Sc3AlC4 [Immm] by DFT-r2SCAN → electronic density of states at the Fermi level N(EF) 0.22 per eV per atom
La12RuIr6 [R-3] by DFT-r2SCAN → electronic density of states at the Fermi level N(EF) 0.52 per eV per atom
Ba1 O4 [C2/c, #15] by DFT-r2SCAN → electronic density of states at the Fermi level N(EF) 0.40 per eV per atom
N1 Pt1 Ta1 V2 [P4/mmm, #123] by DFT-r2SCAN → electronic density of states at the Fermi level N(EF) 0.35 per eV per atom
Ba2 Ga5 Pt3 [Ibam, #72] by DFT-r2SCAN → electronic density of states at the Fermi level N(EF) 0.40 per eV per atom
N3 Sr1 Zr2 [Immm, #71] by DFT-r2SCAN → electronic density of states at the Fermi level N(EF) 0.36 per eV per atom
Cr2 Ga3 Mn4 N3 [C2/c, #15] by DFT-r2SCAN → electronic density of states at the Fermi level N(EF) 0.29 per eV per atom
Cu3 La1 Zn2 [Cmcm, #63] by DFT-r2SCAN → electronic density of states at the Fermi level N(EF) 0.37 per eV per atom
Ga2 Ni3 Te2 [R-3m, #166] by DFT-r2SCAN → electronic density of states at the Fermi level N(EF) 0.47 per eV per atom
In2 La1 Sc1 Zn2 [P3m1, #156] by DFT-r2SCAN → electronic density of states at the Fermi level N(EF) 0.21 per eV per atom
La2ZnSn [Fm-3m] by DFT-r2SCAN → electronic density of states at the Fermi level N(EF) 0.62 per eV per atom
Al5 Cu1 Ir1 La1 [Imm2, #44] by DFT-r2SCAN → electronic density of states at the Fermi level N(EF) 0.31 per eV per atom
Au1 Ga1 Mg1 [Pnma, #62] by DFT-r2SCAN → electronic density of states at the Fermi level N(EF) 0.30 per eV per atom
MgHf2In [P4/mmm] by DFT-r2SCAN → electronic density of states at the Fermi level N(EF) 0.83 per eV per atom
Ga1 In1 Mg2 Zn1 [P2₁/m, #11] by DFT-r2SCAN → electronic density of states at the Fermi level N(EF) 0.31 per eV per atom
Pt2 Si2 U1 [C2/m, #12] by DFT-r2SCAN → electronic density of states at the Fermi level N(EF) 0.49 per eV per atom